## Ta$_2$TiSi$_3$C$_6$ (P3m1, #156)
PBEsol+DMFT results
electronic specific-heat coefficient γ: 14.80 mJ/(mol K²)

## ZnAl$_4$S$_7$ (Pmn2$_1$, #31)
r2SCAN+rVV10 results
isochoric heat capacity C$_V$ at T = 50 K: 59 J/(mol K)
isochoric heat capacity C$_V$ at T = 100 K: 127 J/(mol K)
isochoric heat capacity C$_V$ at T = 200 K: 214 J/(mol K)
isochoric heat capacity C$_V$ at T = 298 K: 252 J/(mol K)
isochoric heat capacity C$_V$ at T = 600 K: 286 J/(mol K)
isochoric heat capacity C$_V$ at T = 1000 K: 294 J/(mol K)